DFT results

When positive charge carriers (holes) in rhombohedral LiSr3SbO6 (space group R-3c, No. 167) is calculated with r2SCAN with spin–orbit coupling, the max. power factor/τ (T = 300 K) is 15 ×10¹⁰ W/(m K² s), the max. power factor/τ (T = 600 K) is 25 ×10¹⁰ W/(m K² s) and the max. power factor/τ (T = 900 K) is 28 ×10¹⁰ W/(m K² s). We ran r2SCAN on tetragonal Y4Mg3Pd (space group P4/mmm, No. 123) and found that its Y 4d partial density of states at the Fermi level per eV per Y atom is 0.97 and its Pd 4d partial density of states at the Fermi level per eV per Pd atom is 0.14.